Cu₃SeBr₂(0 1 0) slab [Imm2]; DFT-r2SCAN; work function 5.3 eV
Y3RhPd2In2Sn [Amm2]; DFT-r2SCAN; mean Bader basin volume (Y) 15.8 Å³; mean Bader basin volume (Rh) 22.3 Å³; mean Bader basin volume (Pd) 26.4 Å³; mean Bader basin volume (In) 23.4 Å³; mean Bader basin volume (Sn) 24.5 Å³
KSrAs [P4/nmm]; DFT-r2SCAN; bulk modulus 19 GPa
Y₂ScAl₆ [P6/mmm]; DFT-PBEsol; density of states within about 0.2 eV of the Fermi level 0.363 states/eV per atom; shear modulus (Hill average) 63.53 GPa; Young's modulus (Hill average) 151.4 GPa; elastic constant C11 179.9 GPa; elastic constant C12 44.45 GPa; elastic constant C13 50.38 GPa
BaMg₂Ni₉ [R-3m]; DFT-r2SCAN; states at the Fermi level per eV per atom of its element (Ba 5d) 0.34; states at the Fermi level per eV per atom of its element (Ni 3d) 0.89
TiNbSbO₆ [P-1], conduction electrons; r2SCAN + spin-orbit coupling; Seebeck coefficient at 900 K (doping 1e+18 per cm³) -844 μV/K; Seebeck coefficient at 900 K (doping 1e+19 per cm³) -646 μV/K; Seebeck coefficient at 900 K (doping 1e+20 per cm³) -448 μV/K; Seebeck coefficient at 900 K (doping 1e+21 per cm³) -248 μV/K
InGaAsP [R3m]; HSE06 + spin-orbit coupling; undoped Seebeck coefficient (300 K) -527 μV/K; undoped Seebeck coefficient (600 K) -310 μV/K; undoped Seebeck coefficient (900 K) -215 μV/K
Ag₅PTe₂S₄ [Amm2]; HSE06 + spin-orbit coupling; undoped Seebeck coefficient (300 K) -52 μV/K; undoped Seebeck coefficient (600 K) -36 μV/K; undoped Seebeck coefficient (900 K) -30 μV/K
SrTaF₇ [P2₁/m]; DFT-r2SCAN; Frohlich coupling (hole) 12; Frohlich coupling (electron) 18
InVF4 [C2/c]; r2SCAN+U; shear modulus 22.1 GPa; Young's modulus 54.5 GPa; Poisson ratio 0.23; density 4.53 g/cm³; hydrostatic bulk modulus 33.9 GPa; universal anisotropy index 2.4
AgCdScSe₃ [Cm]; DFT-PBEsol (remark: doubtful); hole mass (harmonic mean over directions) 0.514 m_e
half-Heusler MgNiSb(1 0 0) slab, MgSb termination above Ni; DFT-r2SCAN; work function 4.0 eV
InGa₃P₄ [Amm2]; r2SCAN0; theoretical smallest direct gap 2.934 eV
CsNaGe2Cl6 [C2/c]; r2SCAN+rVV10; energy above hull 48 meV/atom; cohesive energy 3.26 eV/atom; density 2.83 g/cm³
Mg₃In₄Bi₅ [C2/m]; r2SCAN+rVV10; formation energy 0.0 eV/atom
rock-salt InN, conduction electrons; HSE06 + spin-orbit coupling; Seebeck coefficient at 600 K (doping 1e+18 per cm³) -297 μV/K; Seebeck coefficient at 600 K (doping 1e+19 per cm³) -125 μV/K
Sr₂MgPt₄Zn₃ [P-4m2]; DFT-r2SCAN (remark: metallic, and in good metals electrons carry most of the heat); bulk over shear modulus 2.99; longitudinal sound speed 3.70 km/s; transverse sound speed 1.78 km/s; mean sound speed 2.00 km/s; Debye temperature 220 K; minimum lattice thermal conductivity 0.55 W/(m K)
MnIrAsO₆ [P-31c]; r2SCAN+U; field gradient Vzz (Mn) -0.26 ×10²¹ V/m²; field gradient's asymmetry (Mn) 0.00; quadrupole coupling size (Mn) 2.08 MHz; highest NQR line (Mn) 0.625 MHz; field gradient Vzz (As) 2.60 ×10²¹ V/m²; field gradient's asymmetry (As) 0.00
TiVSi [P4/nmm], -2% uniaxial strain along [100]; AM05; volume 14 Å³/atom
Sr₂ZnO₃ [C2/c], at 300 K; DFT-r2SCAN; median free path (heat carriers) 17 nm; median speed (heat carriers) 2.9 km/s; median lifetime (heat carriers) 5.4 ps
α-P₃N₅ [C2/c], lithium in an interstitial position (Liᵢ), in equilibrium with the phases into which the crystal would decompose; r2SCAN with HSE06 band edges (remark: further charges may be stable); formation energy with Fermi level in mid gap 1.57 eV
Ti₃MoIr₂(0 1 0) slab [Cmmm], 13.1 Å film; PET-MAD-S 1.6 (machine-learned potential); surface energy 2.4 J/m2
delafossite CuAlO2 [R-3m]; RPBE; theoretical band gap 1.7 eV
Ni4BSi [P4/mmm]; r2SCAN+rVV10; density of states within about 0.2 eV of the Fermi level 0.288 states/eV per atom
MoW₃O₁₂ [Cm]; DFT-PBEsol; formation energy -2.1 eV/atom
CuV₄O₁₁ [Cm]; DFT-r2SCAN; electron mass (at 3° from c) 5.1 m_e; electron mass (at 3° from the normal to the bc plane) 9.3 m_e; electron mass (along b) 12 m_e
Mn₂Cl₂BrI [Cm], substitutional silver on the manganese site (Ag_Mn) (next to 3 Br and 3 Cl), 1 in 8; SOGGA (remark: doubtful: the moment doesn't fit the electron count, so bands are partly filled on this k-mesh); theoretical widest gap near the Fermi level 1.072 eV; theoretical gap between filled and empty levels 0.000 eV
NaCeCl₄ [P-1]; r2SCAN+U; mean Bader charge (Na) 0.90 e; mean Bader charge (Ce) 2.11 e; mean Bader charge (Cl) -0.75 e
Bi₂O₂Se [I4/mmm], oxygen vacancy (V_O); r2SCAN with HSE06 band edges (remark: further charges may be stable); transition level above valence band (+2/+1) 1.09 eV; transition level below conduction band (+2/+1) 0.00 eV; transition level above valence band (+1/0) 1.09 eV; transition level below conduction band (+1/0) 0.00 eV
Hf₄AsN₂S [P-6m2]; optB88-vdW; density of states within about 0.2 eV of the Fermi level 0.375 states/eV per atom
La₃SnO₆ [R-3], conduction electrons; HSE06 + spin-orbit coupling; highest power factor over relaxation time (300 K) 7.6 ×10¹⁰ W/(m K² s); highest power factor over relaxation time (600 K) 5.5 ×10¹⁰ W/(m K² s); highest power factor over relaxation time (900 K) 4.2 ×10¹⁰ W/(m K² s)
antifluorite Rb2Te [Fm-3m], holes; HSE06 + spin-orbit coupling (remark: The holes are so heavy that they may hop rather than move in bands, which the calculation assumes); Seebeck coefficient at 600 K (doping 1e+18 per cm³) 785 μV/K; Seebeck coefficient at 600 K (doping 1e+19 per cm³) 586 μV/K; Seebeck coefficient at 600 K (doping 1e+20 per cm³) 388 μV/K; Seebeck coefficient at 600 K (doping 1e+21 per cm³) 188 μV/K